Computed values

Compound	Space group	Theory	Result
Ti-Co-Ir compound TiCoIr6	P4/mmm	DFT-r2SCAN	zz component of the Ti electric-field-gradient tensor in its principal axis system -0.24 ×10²¹ V/m²; η_Q(Ti) 0.00; magnitude of the Ti quadrupole coupling constant 1.41 MHz; maximum titanium nuclear quadrupole resonance (NQR) frequency 0.302 MHz
augelite Al2(PO4)(OH)3	-	DFT-r2SCAN	zz component of the P electric-field-gradient tensor in its principal axis system 1.21 ×10²¹ V/m²; η_Q(P) 0.71
CsK2SbF6	R3	DFT-r2SCAN	zz component of the Cs electric-field-gradient tensor in its principal axis system 1.85 ×10²¹ V/m²; η_Q(Cs) 0.00; magnitude of the Cs quadrupole coupling constant 0.154 MHz; maximum cesium nuclear quadrupole resonance (NQR) frequency 0.033 MHz; zz component of the Sb electric-field-gradient tensor in its principal axis system -25.1 ×10²¹ V/m²; η_Q(Sb) 0.00
Hf-Ti-Bi compound Hf3Ti4Bi2	C2/m	DFT-r2SCAN	zz component of the Bi electric-field-gradient tensor in its principal axis system -16.1 ×10²¹ V/m²; η_Q(Bi) 0.72; magnitude of the Bi quadrupole coupling constant 164 MHz; maximum bismuth nuclear quadrupole resonance (NQR) frequency 26.2 MHz
InGe2NbO8	I-4m2	DFT-r2SCAN	zz component of the In electric-field-gradient tensor in its principal axis system 13.4 ×10²¹ V/m²; η_Q(In) 0.00; magnitude of the In quadrupole coupling constant 250 MHz; maximum indium nuclear quadrupole resonance (NQR) frequency 41.7 MHz; zz component of the Nb electric-field-gradient tensor in its principal axis system 5.03 ×10²¹ V/m²; η_Q(Nb) 0.00
Eu(OH)Cl	P63mc	DFT-r2SCAN	zz component of the Eu electric-field-gradient tensor in its principal axis system 15.1 ×10²¹ V/m²; η_Q(Eu) 0.00; magnitude of the Eu quadrupole coupling constant 330 MHz; maximum europium nuclear quadrupole resonance (NQR) frequency 99.1 MHz; zz component of the O electric-field-gradient tensor in its principal axis system 12.2 ×10²¹ V/m²; η_Q(O) 0.00
AgSn2Se3S	R-3m	r2SCAN+rVV10	zz component of the Ag electric-field-gradient tensor in its principal axis system -5.05 ×10²¹ V/m²; η_Q(Ag) 0.00; zz component of the Se electric-field-gradient tensor in its principal axis system -3.17 ×10²¹ V/m²; η_Q(Se) 0.01; zz component of the S electric-field-gradient tensor in its principal axis system -1.26 ×10²¹ V/m²; η_Q(S) 0.00
C10H13NO5	P-1	r2SCAN+rVV10	zz component of the N electric-field-gradient tensor in its principal axis system 2.54 ×10²¹ V/m²; η_Q(N) 0.86; magnitude of the N quadrupole coupling constant 1.26 MHz; maximum nitrogen nuclear quadrupole resonance (NQR) frequency 1.21 MHz
Sr3BiMnO6	P21/c	r2SCAN+U	zz component of the Bi electric-field-gradient tensor in its principal axis system -51.2 ×10²¹ V/m²; η_Q(Bi) 0.14; magnitude of the Bi quadrupole coupling constant 523 MHz; maximum bismuth nuclear quadrupole resonance (NQR) frequency 87.0 MHz; zz component of the Mn electric-field-gradient tensor in its principal axis system -1.08 ×10²¹ V/m²; η_Q(Mn) 0.30
CuP2 (copper diphosphide)	Pna21	DFT-r2SCAN	zz component of the Cu electric-field-gradient tensor in its principal axis system -2.57 ×10²¹ V/m²; η_Q(Cu) 0.89; magnitude of the Cu quadrupole coupling constant 13.7 MHz; maximum copper nuclear quadrupole resonance (NQR) frequency 7.69 MHz
Ca2Ir3Ge4	Cmce	DFT-r2SCAN	zz component of the Ca electric-field-gradient tensor in its principal axis system -1.59 ×10²¹ V/m²; η_Q(Ca) 0.06; magnitude of the Ca quadrupole coupling constant 1.57 MHz; maximum calcium nuclear quadrupole resonance (NQR) frequency 0.336 MHz
LiFePtO4 (lithium iron platinum oxide)	Imma	r2SCAN+U	zz component of the Li electric-field-gradient tensor in its principal axis system -0.067 ×10²¹ V/m²; η_Q(Li) 0.31; magnitude of the Li quadrupole coupling constant 0.065 MHz; maximum lithium nuclear quadrupole resonance (NQR) frequency 0.033 MHz; zz component of the Fe electric-field-gradient tensor in its principal axis system 4.67 ×10²¹ V/m²; η_Q(Fe) 0.43